DFT results

formula	space group	functional	B [GPa]
Ca$_{2}$Sr$_{4}$Ba$_{9}$	P-3m1	DFT (r2SCAN)	10.1